Calculations on ZrSeS/MoTe2 bilayer with r2SCAN+rVV10 with HSE06 band edges (remark: this method failed a lab check: barrier for holes) yield a hole barrier from the lower sheet into the upper of 1.02 eV.
Calculations on PtSe2/Mo0.25W0.75S2 bilayer with r2SCAN+rVV10 with HSE06 band edges (remark: this method failed a lab check: barrier for holes) yield a hole barrier from the lower sheet into the upper of -0.080 eV.